crystal & space group & case & theory & remark & result \\
\hline
Os$_{4}$LaB$_{4}$ & #86 & (110) surface plane, top layer half a plane of La, then B & r2SCAN & - & γ$_{surf}$ 2.19 J m-2 \\
BeBaBr$_{4}$ & #52 & - & r2SCAN+rVV10 shifted to the HSE06 gap & - & refractive index along the a axis at 589 nm 1.87; b-axis refractive index at 589 nm 1.85; n$_{c}$(589 nm) 1.84 \\
HoTb$_{2}$Tl$_{3}$S$_{6}$ & #12 & - & r2SCAN+rVV10 & 4f levels left out & E$_{hull}$ 0.0 meV atom⁻¹; crystallographic density D$_{x}$ 6.93 g/cm³; formation enthalpy with spin-orbit coupling -1.700 eV atom⁻¹ \\
InAlSb (In fraction 0.8125)/InAlSb (In fraction 0.875) heterojunction on a (001) InSb substrate & - & - & HSE06 + spin-orbit coupling & - & conduction band offset E$_{c}$(In$_{0.875}$Al$_{0.125}$Sb) − E$_{c}$(In$_{0.8125}$Al$_{0.1875}$Sb) -0.0571 eV; valence band offset E$_{v}$(In$_{0.8125}$Al$_{0.1875}$Sb) − E$_{v}$(In$_{0.875}$Al$_{0.125}$Sb) -0.0174 eV; calculated band gap E$_{g}$ of In$_{0.8125}$Al$_{0.1875}$Sb 0.309 eV; calculated band gap E$_{g}$ of In$_{0.875}$Al$_{0.125}$Sb 0.234 eV \\
V$_{3}$NbC$_{2}$As$_{2}$ & #156 & - & r2SCAN & - & lightness (L*) 78; a* value -1; b* (CIELAB color) 10; metric chroma C*$_{ab}$ 10 \\
NpU$_{2}$O$_{6}$ & #164 & - & r2SCAN+U & - & conduction-band effective mass 4.70 m0 \\
ZnKP & #194 & (11$\bar{2}$0) surface plane, t$_{film}$ = 8.1 Å & PBEsol+D3(BJ) & - & γ$_{surf}$ 0.99 J m-2 \\
Ni2BiTe & Pbcm & - & r2SCAN & - & optical reflectivity R at 450 nm 48 %; optical reflectivity R at 550 nm 54 %; optical reflectivity R at 633 nm 66 %; optical reflectivity R at 650 nm 67 % \\
CuScSe2 & C2/m & - & TASK & - & calculated E$_{gap}$ 1.23 eV \\
Co3Ni & P-6m2 & at 8 GPa & PBEsol+DMFT & - & largest long-lived d-shell local moment in the paramagnetic state 0.686 μ_B; highest instantaneous on-site magnetic moment of the d electrons 1.581 μ_B; ratio of the quasiparticle effective mass to the band mass 1.988 \\
ScBi$_{3}$O$_{6}$ & #148 & - & r2SCAN & - & compression modulus 74 GPa \\
InRh$_{2}$Si & #59 & (101) surface plane & r2SCAN & - & γ$_{surf}$ 1.41 J m-2 \\
MgCaGe & #62 & $\mathrm{Li_{Ca}}$, optimal growth conditions for forming the defect & r2SCAN with HSE06 band edges & - & formation energy (charge 0, Fermi level at VBM) 0.19 eV; formation energy (charge -1, Fermi level at VBM) 0.19 eV \\
Cr$_{2}$Al$_{4}$Zn$_{3}$O$_{12}$ & #12 & - & r2SCAN+U & - & formation enthalpy -2.74 eV atom⁻¹ \\
MgCdCr4Se8 & F-43m & - & r2SCAN & - & magnetic moment per atom 0.86 μ_B/atom \\
amorphous Si3N4 & - & Na on Si's site, mean over sites, Fermi level at the valence band's top, against bcc Na and Si & r2SCAN & the same calculation in HSE06 failed its lab check in oxides; a learned potential made the glass & ΔE$_{f}$ (charge state -1) 7.29 eV; ΔE$_{f}$ (charge state -2) 8.60 eV; ΔE$_{f}$ (charge state -3) 10.28 eV \\